InGa3PSb3 [Pmm2] was studied in GGA-PBEsol, where its unit cell volume equals 221.4 Å³, its number of atoms in the cell equals 8 and its volume per atom equals 27.67 Å³.